Crystal; Space group; Case; Theory; Remark; Result; measured
FeNbO4; P2_12_12; -; r2SCAN+U; -; minimum optical vibrational frequency 68 1/cm; -
Mg3Ir2In; Cmmm; -; r2SCAN; -; "average QTAIM charge of Mg 1.59 e; average QTAIM charge of Ir -2.04 e; average QTAIM charge of In -0.68 e"; -
CaCu3Ge; Cmcm; -; r2SCAN; -; "imaginary part of the interband dielectric function at 0.5 eV 86; imaginary part of the interband dielectric function at 0.75 eV 57; imaginary part of the interband dielectric function at 1 eV 49; imaginary part of the interband dielectric function at 1.25 eV 31; imaginary part of the interband dielectric function at 1.5 eV 19; imaginary part of the interband dielectric function at 2 eV 14"; -
zinc-blende InP; F-43m; Ni_In center; r2SCAN+rVV10 with HSE06 band edges; -; "trap level Et − Ev (0/-) 0.55 eV; trap depth Ec − Et (0/-) 0.86 eV"; InP (F-43m): defect level above the valence band 0.48 eV (for Ni, first acceptor, isolated substitutional, DLTS)
CaCuP; P63/mmc; -; r2SCAN; -; DOS within ~0.2 eV of EF 0.106 states/eV per atom; -
Sr3FeSbO7; I4mm; -; r2SCAN+U; -; "shear modulus of elasticity 69.5 GPa; modulus of elasticity 175 GPa; Poisson's ratio ν 0.26; D_calc 5.58 g/cm^3; B 116 GPa; universal anisotropy 0.34"; -
Tl2InPaCl8; P2/m; -; r2SCAN+rVV10; -; "mean Tl Bader volume 32.6 Å³; mean In Bader volume 32.1 Å³; mean Pa Bader volume 17.7 Å³; mean Cl Bader volume 32.3 Å³"; -
ZnIn3; Pnma; -; r2SCAN; -; "imaginary part of the interband dielectric function at 3 eV 5.7; imaginary part of the interband dielectric function at 5 eV 1.3"; -
GdAu15Se16; P2/m; -; r2SCAN+rVV10; -; V/N 23.8 Å3/atom; -
LaAg6F12; R-3; -; r2SCAN; -; "shortest Ag–F bond length 2.19 angstrom; shortest La–F bond length 2.32 angstrom"; -
HgGa4Sb4Te; R3m; holes; r2SCAN + spin-orbit coupling; The undoped crystal's own electrons and holes change the coefficient by 10 μV/K or more up to 10¹⁸ per cm³ at 300 K, up to 10¹⁹ at 600 K and up to 10¹⁹ at 900 K, and the second set's often at heavier doping and lower temperature too. Those values, of which some even have their sign reversed, hang on the gap, and on giving electrons and holes the same relaxation time. r2SCAN can close a real gap. HSE06 gives these bands a gap of 0.34 eV; "maximum S²σ/τ at 600 K for abs(S) ≥ 100 μV/K 6.8 ×10¹⁰ W/(m K² s); maximum S²σ/τ at 900 K for abs(S) ≥ 100 μV/K 15 ×10¹⁰ W/(m K² s)"; -
BaCaAs2O7; P-1; electrons; r2SCAN + spin-orbit coupling; -; "Seebeck coefficient at room temperature and a carrier concentration of 1e+18 cm⁻³ -405 μV/K; Seebeck coefficient at room temperature and a carrier concentration of 1e+19 cm⁻³ -214 μV/K; Seebeck coefficient at room temperature and a carrier concentration of 1e+20 cm⁻³ -70 μV/K"; -
In3Sn; P4/mmm; -; r2SCAN; -; V/N 26.5 Å3/atom; -
ThIrSi3; I4mm; -; r2SCAN; -; "volume-normalised absorption cross-section of a small spherical particle in water over 400–700 nm 10 μm²/μm³; volume-normalised absorption cross-section of a small spherical particle in water over 700–1350 nm 4.9 μm²/μm³"; -
amorphous 69.1SnO2–18.6GeO2–9.3ZnO–3.1Al2O3 (mol%); -; -; r2SCAN+rVV10; "a learned potential made the glass; this method failed its lab check; its conductivities tend to be low"; "kAF (T = 300 K) 0.789 W/(m K); coefficient of thermal diffusivity at room temperature 0.318 mm²/s"; -
CaZnFe(AsO4)2(O2); P-1; -; r2SCAN+U; -; "As quadrupolar coupling constant CQ (absolute value) 73.5 MHz; highest As NQR frequency 40.8 MHz"; -